{"formula": "Nb4C3N", "sg": "P2/c", "xc": "DFT (r2SCAN)", "zz component of the N electric-field-gradient tensor in its principal axis system [×10²¹ V/m²]": 0.25, "(Vxx − Vyy)/Vzz at the N site": 0.11, "abs(CQ) for N [MHz]": 0.125, "position of the highest-frequency peak in the nitrogen NQR spectrum [MHz]": 0.097}